DFT results

According to r²SCAN+U, AgNi2AuO4 (P-6m2) has a principal component of the electric field gradient at the silver site of -19.0 ×10²¹ V/m², an EFG asymmetry parameter η at the Ag site of 0.00 and an EFG asymmetry parameter η at the Ni site of 0.00.
At the r²SCAN+D3(BJ) level, ZrPt2S2Se4 (C2/m) (remark: without LO-TO splitting) shows a highest phonon wavenumber at q = 0 (without LO–TO splitting) of 316 cm⁻¹.
According to GGA-PBEsol, PrBiSe3 (Cmcm) has a crystal density of 7.209 g/cc, a mean nearest-neighbour distance of 2.885 Å, a lattice parameter a of 4.057 Å, a unit-cell edge length b of 13.42 Å, a unit-cell parameter c of 9.930 Å and a ⟨d_NN⟩ (Bi site, 6-fold coordination) of 2.904 Å.
According to r²SCAN+rVV10, tetragonal AlInAs2(001) [zincblende (100)] covered by tetragonal ZnSnAs2(100), fit 3 has a shortest cross-interface distance d_min of 2.42 Å.
At the Boltzmann equation in PBEsol level, In4S3 (Pnnm) (temperature: 300) shows an average lattice thermal conductivity at 300 K from the Boltzmann transport equation (PBEsol) of 0.77 W/mK, a lattice thermal conductivity along the least conductive direction at 300 K (BTE, PBEsol) of 0.57 W/mK, a lattice thermal conductivity anisotropy κ_max/κ_min at 300 K (PBEsol, BTE) of 1.96, a mean frequency-normalised phonon broadening at 300 K from Boltzmann transport with the PBEsol functional of 4.31 % and a coherence fraction κ_C/κ_L at 300 K (PBEsol, BTE) of 19.15 %.
At the r²SCAN+rVV10 level, a disordered solid solution of Cu2HgSnTe2.5S1.5 (I-42m) shows a volume of 26.2 Å³ per atom.
At the r²SCAN level, Ca5MgAu6 (Immm) shows an absorption cross section per particle volume (C_abs/V) for a small sphere immersed in water, 400 to 700 nm of 37 μm²/μm³ and an absorption cross section per particle volume (C_abs/V) for a small sphere immersed in water, 700 to 1350 nm of 4.2 μm²/μm³.
According to LDA, a (100) slab of Mn2Pd3Au6 (C2/m) (8.6 Å film) has a density of states within about 0.2 eV of the Fermi energy of 0.445 states/eV per atom, a spin polarisation near the Fermi level of -23.52 % and a largest atomic spin magnetic moment of 4.034 Bohr magnetons.
According to r²SCAN, PdAuSn4 (P4/mmm) has a DOS(E_F) (with SOC) of 0.39 per eV per atom.
At the r²SCAN+rVV10 with HSE06 band edges level, the point defect Eu_Hg in Hg(NO3)(OH) (P21/c) shows a number of unpaired electrons per defect of charge +1 of 6, a number of unpaired electrons per defect of charge 0 of 7 and a number of unpaired electrons per defect of charge -1 of 8.
At the r²SCAN+DMFT at 600 K with a fixed double counting level, CaFe4Al8 (I4/mmm) shows a magnetic-ion contribution to the states at the poorer edge of the DMFT gap (0 if there is no gap or a wide band sets it) of 0.00 %.
According to r²SCAN+rVV10 shifted to the HSE06 gap, Rb2HI (R-3m) has a refractive index in the long-wavelength limit of 1.68, an electronic dielectric constant of 2.82, a 589 nm refractive index of 1.72, a zero-frequency electronic birefringence Δn(0) of 0.023, a Δn at 589 nm of 0.026 and an Abbe number (ν_d) of 23.